Simulation summary

With r2SCAN+rVV10, we obtain for Cs3Sn2GeBr9 in P-3m1 a conduction-band effective mass parallel to the ab plane of 0.26 m_0 and a c-axis electron effective mass of 0.25 m_0.
Calculations on a nitrogen atom occupying an oxygen lattice site (N_O) in Y₃TaO₇ in C222₁ (site 4b at 0 0.43 0.25) with DFT-HSE06 yield a transition level ε(+3/+2) measured from the VBM of 0.54 eV and a transition level ε(+3/+2) measured down from the CBM of 4.60 eV.
With DFT-r2SCAN, we obtain for BaPd(PO₄)₂ in C2/m a vibrational frequency with the highest IR intensity of 877 cm^-1, an integrated intensity of the strongest infrared absorption band of 4006 km/mol, a sum of IR intensities of 11371 km/mol and a maximum polar-mode LO frequency ω_LO of 1161 cm^-1.
Calculations on Bi₃Sb₂Se in C2/m with PET-OMat-S (machine-learned potential) yield an atomic volume of 31.5 Å3/atom.
Calculations on Zr2PdPt in Pmn21 with DFT-r2SCAN (remark: metallic, and in good metals electrons carry most of the heat) yield a bulk-to-shear modulus ratio of 3.83, a longitudinal wave velocity of 4.54 km s⁻¹, a v_t of 2.00 km s⁻¹, an average sound speed v_avg of 2.26 km s⁻¹, a Debye temp. of 252 K and a minimum lattice thermal conductivity of 0.67 W/m·K.
With DFT-r2SCAN, we obtain for a neutral uranium monovacancy (V_U) in U₃Ni₃Sn₄ in I-43d (U-rich) an E_form of 3.04 eV.
Calculations on SrBi₂Ta₂O₉ (100) covered by Ge (100) with r2SCAN+rVV10 yield a shortest nearest-neighbour distance across the interface of 1.84 Å and an interface dipole of -0.58 eV.
Calculations on Ge₃N₄ in I-43d with DFT-r2SCAN (remark: signs depend on the cell's orientation) yield a second-harmonic generation coefficient d14 of 7.08 pm/V.